Calculated properties

At the r2SCAN+rVV10 level, monoclinic Cs3LaBi2Te6 in C2/m, monoclinic shows a formation energy of -1.07 eV/atom.
At the HSE06+MBD-FI (on r2SCAN+D4's structures) level, hexagonal HgO in P3121 (scheme: MBD-FI, parts: chains) shows a binding energy of chains in HSE06+MBD-FI of 188 meV/Å.
At the DFT-PBEsol level, monoclinic ordered Sn0.5Ge0.5Se0.25Te0.75 in Cm, monoclinic shows a bulk modulus of 42 GPa.
At the DFT-HSE06 level, triclinic CaNbO4 in P-1, triclinic shows a theoretical band gap of 4.70 eV.